Rh3Ru2FeTi2B2 (space group Pbam) by DFT-r2SCAN → energy above the hull (EAH) 20 meV per atom, cohesive energy Ec 6.16 eV atom⁻¹, DOS at the Fermi level 0.29 per eV per atom, unrenormalised electronic heat capacity coefficient 6.8 mJ/(mol K²), D_calc 9.11 g/cc
Co4Cu3Ni (space group Immm) by PBEsol+DMFT → Sommerfeld coefficient γ 227.44 mJ/(mol K²)
NO2F (space group Cmcm) by a learned potential, harmonic, at constant volume, without any electrons' part, on a structure that the potential relaxed and DFT didn't → harmonic heat capacity at 298 K by a learned potential 65.6 J/(mol K)
La8GeSb5 (space group I-4) by ab initio molecular dynamics (r²SCAN+rVV10, at a learned potential's melting point) → enthalpy of fusion from ab initio molecular dynamics 426 kJ/mol, volume expansion on melting ΔV/Vs 6.7 %, solid-phase volume Vs at the calculated Tm (AIMD) 34.70 A^3/atom, AIMD liquid density at the calculated melting point 5.74 g/cc, liquid-phase diffusion constant ⟨D⟩ averaged over all atoms at the computed melting point, from DFT-MD 2.5 10⁻⁵ cm²/s, N(EF) of the liquid at the calculated Tm (AIMD) 0.87 per eV and atom
SnIn2AgSr (space group I4mm) by DFT-r2SCAN → energy above the hull (EAH) 0.0 meV per atom, cohesive energy Ec 2.98 eV atom⁻¹, DOS at the Fermi level 0.18 per eV per atom, unrenormalised electronic heat capacity coefficient 2.10 mJ/(mol K²), D_calc 6.68 g/cc, DFT+SOC formation energy -0.438 eV atom⁻¹
In4AgSbSe8 (space group R3m) by r²SCAN+rVV10 → molar heat capacity at constant volume at 50 K 155 J/(mol K), molar heat capacity at constant volume at 100 K 266 J/(mol K), molar heat capacity at constant volume at 200 K 323 J/(mol K), molar heat capacity at constant volume at 298 K 337 J/(mol K), molar heat capacity at constant volume at 600 K 346 J/(mol K), molar heat capacity at constant volume at 1000 K 349 J/(mol K)
Ti3P-type Nb3Si by DFT-r2SCAN → molar heat capacity at constant volume at 50 K 18.0 J/(mol K), molar heat capacity at constant volume at 100 K 50.8 J/(mol K), molar heat capacity at constant volume at 200 K 80.0 J/(mol K), molar heat capacity at constant volume at 298 K 89.6 J/(mol K), molar heat capacity at constant volume at 600 K 97.2 J/(mol K), molar heat capacity at constant volume at 1000 K 98.8 J/(mol K)
Nb2SnO6 (space group R3m) by DFT-r2SCAN → molar heat capacity at constant volume at 50 K 33.3 J/(mol K), molar heat capacity at constant volume at 100 K 79.2 J/(mol K), molar heat capacity at constant volume at 200 K 143.1 J/(mol K), molar heat capacity at constant volume at 298 K 174.6 J/(mol K), molar heat capacity at constant volume at 600 K 208.8 J/(mol K), molar heat capacity at constant volume at 1000 K 218.7 J/(mol K)
Hf6CoBi2 (space group P-62m) by DFT-r2SCAN → energy above the hull (EAH) 0.0 meV per atom, cohesive energy Ec 5.54 eV atom⁻¹, DOS at the Fermi level 0.55 per eV per atom, unrenormalised electronic heat capacity coefficient 11.79 mJ/(mol K²), D_calc 13.45 g/cc, DFT+SOC formation energy -0.255 eV atom⁻¹
Sc3GeN2 (space group P6_3/mmc) by DFT-r2SCAN → energy above the hull (EAH) 47 meV per atom, cohesive energy Ec 5.96 eV atom⁻¹, DOS at the Fermi level 0.18 per eV per atom, unrenormalised electronic heat capacity coefficient 2.58 mJ/(mol K²), D_calc 4.66 g/cc
Rh3PrB2 (space group P6/mmm) by DFT-r2SCAN → energy above the hull (EAH) 18 meV per atom, DOS at the Fermi level 0.52 per eV per atom, unrenormalised electronic heat capacity coefficient 7.38 mJ/(mol K²), D_calc 9.64 g/cc
AlGaSrBa (space group Amm2) by DFT-r2SCAN → energy above the hull (EAH) 59 meV per atom, cohesive energy Ec 2.90 eV atom⁻¹, DOS at the Fermi level 0.98 per eV per atom, unrenormalised electronic heat capacity coefficient 9.24 mJ/(mol K²), D_calc 3.82 g/cc
Sc2CO (space group Pmmn) by DFT-r2SCAN → energy above the hull (EAH) 24 meV per atom, cohesive energy Ec 6.75 eV atom⁻¹, DOS at the Fermi level 0.02 per eV per atom, unrenormalised electronic heat capacity coefficient 0.20 mJ/(mol K²), D_calc 4.09 g/cc
GaIr2Mg2 (space group P4/mbm) by DFT-r2SCAN → energy above the hull (EAH) 0.0 meV per atom, cohesive energy Ec 4.63 eV atom⁻¹, DOS at the Fermi level 0.16 per eV per atom, unrenormalised electronic heat capacity coefficient 1.90 mJ/(mol K²), D_calc 9.97 g/cc, DFT+SOC formation energy -0.499 eV atom⁻¹
GaFe5Ti6 (space group Immm) by DFT-r2SCAN → energy above the hull (EAH) 25 meV per atom, cohesive energy Ec 4.79 eV atom⁻¹, DOS at the Fermi level 0.57 per eV per atom, unrenormalised electronic heat capacity coefficient 16.2 mJ/(mol K²), D_calc 6.33 g/cc
Zr2VC3 (space group P-3m1), on the lattice of Ta2VC3 by PBEsol+DMFT → Sommerfeld coefficient γ 6.780 mJ/(mol K²)
In3AlSb4 (space group P-43m) by r²SCAN+rVV10 → molar heat capacity at constant volume at 50 K 84.0 J/(mol K), molar heat capacity at constant volume at 100 K 142.4 J/(mol K), molar heat capacity at constant volume at 200 K 180.8 J/(mol K), molar heat capacity at constant volume at 298 K 190.4 J/(mol K), molar heat capacity at constant volume at 600 K 196.8 J/(mol K), molar heat capacity at constant volume at 1000 K 198.4 J/(mol K)
Ni21Si2B6 (space group Fm-3m) by DFT-r2SCAN → energy above the hull (EAH) 12 meV per atom, cohesive energy Ec 5.27 eV atom⁻¹, DOS at the Fermi level 0.54 per eV per atom, unrenormalised electronic heat capacity coefficient 36.8 mJ/(mol K²), D_calc 8.19 g/cc
Sc4BBr2Cl3 (space group C2/m) by DFT-r2SCAN → energy above the hull (EAH) 5 meV per atom, cohesive energy Ec 4.65 eV atom⁻¹, DOS at the Fermi level 0.40 per eV per atom, unrenormalised electronic heat capacity coefficient 9.4 mJ/(mol K²), D_calc 3.48 g/cc
NiLaB3O7 (space group Cmme) by r²SCAN+U → molar heat capacity at constant volume at 50 K 16 J/(mol K), molar heat capacity at constant volume at 100 K 52 J/(mol K), molar heat capacity at constant volume at 200 K 120 J/(mol K), molar heat capacity at constant volume at 298 K 173 J/(mol K), molar heat capacity at constant volume at 600 K 251 J/(mol K), molar heat capacity at constant volume at 1000 K 280 J/(mol K)
MnRhPdIn (space group I-4m2) by DFT-r2SCAN → energy above the hull (EAH) 0.0 meV per atom, cohesive energy Ec 4.35 eV atom⁻¹, DOS at the Fermi level 0.16 per eV per atom, unrenormalised electronic heat capacity coefficient 1.52 mJ/(mol K²), D_calc 10.06 g/cc
SnFe3Ge (space group R-3m) by DFT-r2SCAN → energy above the hull (EAH) 66 meV per atom, cohesive energy Ec 4.22 eV atom⁻¹, DOS at the Fermi level 0.62 per eV per atom, unrenormalised electronic heat capacity coefficient 7.30 mJ/(mol K²), D_calc 7.79 g/cc, DFT+SOC formation energy 0.006 eV atom⁻¹
MnBe2I8 (space group C2/m) by r²SCAN+U+rVV10 → energy above the hull (EAH) 111 meV per atom, DOS at the Fermi level 0.43 per eV per atom, unrenormalised electronic heat capacity coefficient 11.1 mJ/(mol K²), D_calc 4.79 g/cc, DFT+SOC formation energy -0.475 eV atom⁻¹
amorphous Al61Ti29La10 oxide by r²SCAN+rVV10 (remark: a learned potential made the glass) → phonon contribution to the entropy at 300 K 1.85 k_B per atom, E_ZPE 82.3 meV per atom
half-Heusler CdLiSb by r²SCAN+rVV10 → phonon entropy at 50 K 18.6 J/(mol K), phonon entropy at 100 K 45.9 J/(mol K), phonon entropy at 200 K 87.6 J/(mol K), phonon entropy at 298 K 114.9 J/(mol K), phonon entropy at 600 K 165.9 J/(mol K), phonon entropy at 1000 K 203.7 J/(mol K)
Pd6La6P17 (space group I-43m) by DFT-r2SCAN → energy above the hull (EAH) 3 meV per atom, cohesive energy Ec 4.69 eV atom⁻¹, DOS at the Fermi level 0.22 per eV per atom, unrenormalised electronic heat capacity coefficient 15.1 mJ/(mol K²), D_calc 5.77 g/cc
W2PtCoP4 (space group P-3m1) by PBEsol+DMFT → Sommerfeld coefficient γ 6.824 mJ/(mol K²)
NiGeTe2 (space group P4/nmm) by PBEsol+DMFT → Sommerfeld coefficient γ 5.616 mJ/(mol K²)
Pt4ScCa3 (space group P4/mmm) by DFT-r2SCAN → energy above the hull (EAH) 28 meV per atom, cohesive energy Ec 5.16 eV atom⁻¹, DOS at the Fermi level 0.38 per eV per atom, unrenormalised electronic heat capacity coefficient 7.04 mJ/(mol K²), D_calc 9.80 g/cc, DFT+SOC formation energy -0.979 eV atom⁻¹
Ir4CrV3 (space group Cmmm) by DFT-r2SCAN → energy above the hull (EAH) 24 meV per atom, cohesive energy Ec 6.24 eV atom⁻¹, DOS at the Fermi level 0.71 per eV per atom, unrenormalised electronic heat capacity coefficient 13.44 mJ/(mol K²), D_calc 14.77 g/cc, DFT+SOC formation energy -0.492 eV atom⁻¹
In4ZrSc5 (space group P4/mmm) by DFT-r2SCAN → energy above the hull (EAH) 49 meV per atom, cohesive energy Ec 3.99 eV atom⁻¹, DOS at the Fermi level 0.62 per eV per atom, unrenormalised electronic heat capacity coefficient 14.7 mJ/(mol K²), D_calc 5.69 g/cc
Chevrel-phase YMo6S8 (space group R-3) by DFT-r2SCAN → energy above the hull (EAH) 0.0 meV per atom, cohesive energy Ec 5.17 eV atom⁻¹, DOS at the Fermi level 0.37 per eV per atom, unrenormalised electronic heat capacity coefficient 13.2 mJ/(mol K²), D_calc 5.60 g/cc